Computed values

- trigonal GaSiAsSe [#156]: r2SCAN+rVV10 vibrational free energy (50 K) 38 meV/atom, vibrational free energy (100 K) 35 meV/atom, vibrational free energy (200 K) 17 meV/atom, vibrational free energy (298 K) -10 meV/atom, vibrational free energy (600 K) -135 meV/atom, vibrational free energy (1000 K) -359 meV/atom
- orthorhombic HgC4N2H4Cl2 [#74]: r2SCAN+rVV10 vibrational free energy (50 K) 168 meV/atom, vibrational free energy (100 K) 165 meV/atom, vibrational free energy (200 K) 153 meV/atom, vibrational free energy (298 K) 137 meV/atom, vibrational free energy (600 K) 63 meV/atom, vibrational free energy (1000 K) -77 meV/atom
- calcite-type magnesium carbonate: r2SCAN vibrational free energy (50 K) 112 meV/atom, vibrational free energy (100 K) 111 meV/atom, vibrational free energy (200 K) 106 meV/atom, vibrational free energy (298 K) 96 meV/atom, vibrational free energy (600 K) 35 meV/atom, vibrational free energy (1000 K) -94 meV/atom
- CaAs2 [P21/m]: r2SCAN vibrational free energy (50 K) 28 meV/atom, vibrational free energy (100 K) 23 meV/atom, vibrational free energy (200 K) 3 meV/atom, vibrational free energy (298 K) -29 meV/atom, vibrational free energy (600 K) -170 meV/atom, vibrational free energy (1000 K) -417 meV/atom